DFT results

| formula | symmetry | system | theory | result |
|---|---|---|---|---|
| RaPbF<sub>4</sub> | P4/nmm, no. 129 | - | r2SCAN+rVV10 | shortest Pb–F distance 2.16 Å; shortest Ra–F distance 2.69 Å |
| NaPd<sub>3</sub>Si<sub>2</sub> | Imm2, no. 44 | - | HSE06+SOC | S<sub>c</sub> (undoped, 300 K) -1 uV/K; S<sub>c</sub> (undoped, 600 K) 2 uV/K; S<sub>c</sub> (undoped, 900 K) 7 uV/K |
| La<sub>3</sub>Ga<sub>5</sub>O<sub>12</sub> | Ia-3d, no. 230 | - | DFT-HSE06 | calculated energy gap 4.8 eV |
| MgCd<sub>3</sub>Hg<sub>2</sub>S<sub>6</sub> | P3m1, no. 156 | uniaxially strained by -0.8% along [11-20] | SevenNet-l3i5+D3(BJ) (machine-learned potential) | frequency of the lowest Γ-point optical mode (negative values denote imaginary frequencies) 18.02 1/cm |